HfZrNb2O8 (hafnium zirconium niobium oxide) (Pmm2) / MACE-MPA-0 (machine-learned potential) / cell volume: 135.0 Å³ / number of atoms in the cell: 12
GeSi4 (C2/m) / r²SCAN+SOC / cell volume V: 412.4 Å³ / number of formula units Z: 4
antifluorite Rb2S (Fm-3m) / r2SCAN / cell volume V (Z = 4): 469.1 Å³ / volume per atom: 39.09 Å³
ZrHf2SiO8 (Cmm2) / r2SCAN / conventional cell volume (Z = 2): 270.5 Å³